DFT results

Cu2GdLaO2S2 in P4mm, 155Gd Mössbauer spectrum
functional: r2SCAN meta-GGA
isomer shift against a source in SmPd3 (Gd): 0.53 mm/s
quadrupole coupling (Gd): 6.50 mm/s
field gradient Vzz (Gd): 14.8 ×10²¹ V/m²
field gradient's asymmetry (Gd): 0.00

CsGdHgS3 in Cmcm, 155Gd Mössbauer spectrum
functional: r2SCAN+rVV10
isomer shift against a source in SmPd3 (Gd): 0.54 mm/s
quadrupole coupling (Gd): 3.06 mm/s
field gradient Vzz (Gd): 6.95 ×10²¹ V/m²
field gradient's asymmetry (Gd): 0.50